TiNbF$_6$ (space group Fm$\bar{3}$m, #225), neutral Ti$_{\mathrm{Nb}}$ defect, vs. pure elements, 32 atoms/cell
functional: GGA-PBEsol
formation energy E$_f$: -2.69 eV